DFT results

compound	space group	theory	result
cubic Cd6SnO8 (cadmium tin oxide)	Fm-3m, cubic	DFT (r2SCAN)	volume of the unit cell 822.6 Å³; number of atoms in the cell 60
monoclinic CoPtSe4 (cobalt platinum selenide)	P2/m, monoclinic	r2SCAN+rVV10	volume of the unit cell (6 atoms) 114.3 Å³
tetragonal Hg2GeTe3Se	P-4, tetragonal	DFT (r2SCAN)	volume of the unit cell 897.4 Å³; number of atoms in the cell 28
trigonal Si5C	P3m1, trigonal	DFT (PBEsol)	volume of the unit cell (6 atoms) 99.32 Å³; volume per atom 16.55 Å³
hexagonal SrPtP (strontium platinum phosphide)	P63/mmc, hexagonal	PBEsol+SOC	volume of the unit cell 129.1 Å³; number of formula units Z 2; volume per atom 21.51 Å³
rhombohedral ScInS2 (scandium indium sulfide)	R-3m, rhombohedral	DFT (r2SCAN)	volume of the unit cell (hexagonal axes) 272.6 Å³; number of formula units Z 3
orthorhombic C2H6S2	P212121, orthorhombic	rVV10	volume of the unit cell (Z = 4) 442.9 Å³; volume per atom 11.07 Å³
orthorhombic W3Mo5 intermetallic	Imm2, orthorhombic	PET-OMAD-S (machine-learned potential)	volume of the unit cell 247.6 Å³; number of atoms in the cell 16
monoclinic Sc2InGaN4 (scandium indium gallium nitride)	C2/m, monoclinic	DFT (PBEsol)	volume of the unit cell 177.1 Å³; number of formula units Z 2
trigonal Co3Ag2Cu intermetallic	P3m1, trigonal	MACE-MPA-0 (machine-learned potential)	volume of the unit cell 164.4 Å³; number of formula units Z 2
HfSi	P63/mmc	DFT (PBEsol)	volume of the unit cell (Z = 2) 93.06 Å³
AgI	F-43m	SevenNet-0+D3(BJ) (machine-learned potential)	volume of the unit cell (Z = 4) 274.8 Å³
trigonal GaAl3N3P	P3m1, trigonal	rVV10	volume of the unit cell 111.1 Å³; number of atoms in the cell 8
VFe2Al	Fm-3m	DFT (PBEsol)	volume of the unit cell 179.4 Å³; number of formula units Z 4
tetragonal KFe4N4 (potassium iron nitride)	I4/m, tetragonal	DFT (r2SCAN)	volume of the unit cell (Z = 2) 215.6 Å³
orthorhombic CaCoRh2B2 (calcium cobalt rhodium boride)	Cmmm, orthorhombic	DFT (r2SCAN)	volume of the unit cell (Z = 2) 146.4 Å³